Calculated properties

We ran r2SCAN with HSE06 band edges on an aluminum-for-silicon substitution (AlSi) in beta-Y2Si2O7 and found that its ZPL energy for electron capture by the 0 charge state is 5.31 eV, its dFC (electron capture, initial charge state 0) is 1.20 eV, its average phonon energy for electron capture in charge state 0 is 62 meV, its lower bound on the Huang–Rhys factor S for electron capture in charge state 0 is 19.4, its classical electron capture barrier ΔEb (initial charge 0) is 3.54 eV and its luminescence peak if a centre of charge 0 captures an electron radiatively is 4.11 eV.
When a cadmium self-interstitial (Cd_i) in MgCd4Te5 (I-4m2, #119) is calculated with r2SCAN+rVV10 with HSE06 band edges (remark: further charges may be stable), the zero-phonon line for hole capture in charge state +1 is 1.44 eV, the relaxation energy for hole capture in charge state +1 is 0.29 eV, the mean energy of the phonons coupled to hole capture by a centre of charge +1 is 19 meV, the S (Huang–Rhys, lower bound) for h⁺ capture at q = +1 is 15.2, the classical barrier for nonradiative hole capture in charge state +1 is 1.15 eV and the PL peak position for radiative hole capture by the +1 charge state is 1.15 eV.